Simulation summary

Q: What does r²SCAN+rVV10 give for LiTlPaSe3 in P21/m?
A: The formation enthalpy is -1.3 eV atom⁻¹.